L10 MnGa (P4/mmm) by MACE-MPA-0 (machine-learned potential) => unit cell volume (Z = 1) 27.62 Å³
ferroelectric LiTaO3 (R3c) by LDA => unit cell volume (hexagonal axes) 305.5 Å³, number of atoms in the cell 30